Simulation summary

We ran r2SCAN meta-GGA on CaLaY2 (space group R3m) and found that its wavelength (dip in reflectance) is 610 nm and its reflectance (dip in reflectance) is 56 %.